Calculated properties

## HoSc2Fe9 in R-3m
DFT (r2SCAN) results
unit-cell volume (hexagonal axes): 525.6 Å³
number of formula units Z: 3

## Cs2Hg2UTe4 in P2/m
r2SCAN+rVV10 results
cell volume V (9 atoms): 348.9 Å³

## lanthanum lutetium oxide (LaLuO3) in No. 31
MACE-MPA-0+D3(BJ) (machine-learned potential) results
conventional cell volume: 274.5 Å³
number of atoms in the cell: 20

## Ni6PtO8 in Fm-3m
r2SCAN+U results
unit-cell volume: 597.0 Å³
number of atoms in the cell: 60
volume per atom: 9.950 Å³

## cubic cesium cadmium trichloride in No. 221
MS2 results
cell volume V (Z = 1): 146.0 Å³
volume per atom: 29.20 Å³

## Li4TeO5 in No. 87
DFT (r2SCAN) results
unit cell volume: 183.8 Å³
number of formula units Z: 2

## LiMgCuSn in F-43m
OFR2 results
conventional cell volume (16 atoms): 259.3 Å³
volume per atom: 16.21 Å³

## Ba2Mn2Al5In in No. 139
DFT (PBEsol) results
cell volume V (20 atoms): 435.4 Å³

## LiIrPtIn4 in P4/mmm
DFT (r2SCAN) results
volume of the conventional unit cell (7 atoms): 134.2 Å³

## SeBr3 in Cm
HSE06+D3 results
cell volume: 546.3 Å³
number of atoms in the cell: 16

## Ru5Mo3 in P4/mmm
SevenNet-l3i5 (machine-learned potential) results
conventional cell volume: 117.9 Å³
number of formula units Z: 1
volume per atom: 14.74 Å³

## Ba3CaS4 in No. 123
r2SCAN+rVV10 results
cell volume (8 atoms): 244.1 Å³
volume per atom: 30.51 Å³

## Ti3NbGa2N2 in No. 156
DFT (PBEsol) results
volume of the unit cell: 103.6 Å³
number of formula units Z: 1

## aluminum(III) oxide (Al2O3) in No. 43
r2SCAN+D4 results
cell volume: 452.8 Å³
number of formula units Z: 8

## ZrTi5AlAs2 in No. 38
DFT (PBEsol) results
volume of the conventional unit cell (Z = 2): 300.4 Å³
volume per atom: 16.69 Å³

## NbCo2Al in No. 123
PET-OMat-S (machine-learned potential) results
unit cell volume (Z = 1): 51.70 Å³
volume per atom: 12.92 Å³

## Cu2Si3O7 in No. 11
r2SCAN+U+rVV10 results
unit cell volume (48 atoms): 685.9 Å³
volume per atom: 14.29 Å³

## B3 silver monobromide
DFT (PBE) results
unit cell volume (Z = 4): 251.2 Å³

## TiNi2Cu in No. 225
PET-OMat-S (machine-learned potential) results
volume of the conventional unit cell: 194.6 Å³
number of formula units Z: 4

## magnesium germanium diphosphide (MgGeP2) in No. 43
hybrid DFT (HSE06) results
unit-cell volume (Z = 8): 702.2 Å³

## LiTa2O5(OH) in No. 31
r2SCAN+rVV10 results
unit-cell volume: 210.0 Å³
number of atoms in the cell: 20

## AsN in Cm
PET-OMat-S+D3(BJ) (machine-learned potential) results
conventional cell volume (Z = 4): 193.1 Å³

## WN2 in P6422
DFT (PBEsol) results
conventional cell volume: 187.5 Å³
number of formula units Z: 3
volume per atom: 20.83 Å³

## EuSO4 in Pnma
DFT (r2SCAN) results
unit-cell volume (24 atoms): 307.4 Å³
volume per atom: 12.81 Å³